Calculated properties

r2SCAN + spin-orbit coupling gives ZrTeSe4 (P2/m) an electronic band gap at the r2SCAN+SOC level of 0.84 eV.
r2SCAN + spin-orbit coupling gives Na3CuTi2S6 (C2/m) an electronic band gap at the r2SCAN+SOC level of 0.49 eV.
r2SCAN + spin-orbit coupling predicts that RbTlCl2F2 (Cmcm) has an electronic band gap at the r2SCAN+SOC level of 2.64 eV.
r2SCAN + spin-orbit coupling predicts that Na2TlAlF6 (R3) has an electronic band gap at the r2SCAN+SOC level of 5.07 eV.
r2SCAN + spin-orbit coupling predicts that CaAgScSe3 (Cmcm) has an electronic band gap at the r2SCAN+SOC level of 1.15 eV.
r2SCAN + spin-orbit coupling gives K2CaZrSe4 (P2/m) an electronic band gap at the r2SCAN+SOC level of 1.00 eV.
r2SCAN + spin-orbit coupling predicts that YP3O9 (C2221) has an electronic band gap at the r2SCAN+SOC level of 6.41 eV.
r2SCAN + spin-orbit coupling gives Ba3SiI2 (Fddd) an electronic band gap at the r2SCAN+SOC level of 0.30 eV.
r2SCAN + spin-orbit coupling predicts that MgZrSe2 (P6_3/mmc) has an electronic band gap at the r2SCAN+SOC level of 0.48 eV.
r2SCAN + spin-orbit coupling gives Rb3KW2S8 (P-3m1) an electronic band gap at the r2SCAN+SOC level of 2.35 eV.
r2SCAN + spin-orbit coupling predicts that Li2BeSiS4 (I-4) has an electronic band gap at the r2SCAN+SOC level of 3.66 eV.
r2SCAN + spin-orbit coupling predicts that C10H10Cd2N4O10 (P2_1/c) has an electronic band gap at the r2SCAN+SOC level of 3.51 eV.